DFT results

crystal, theory, remark, work of separation [J m⁻²]
tetragonal ZrS(001)/tetragonal AlGaAs2(001) [zincblende (100)] interface, r²SCAN+rVV10, this method failed a lab check: work of separation, 0.49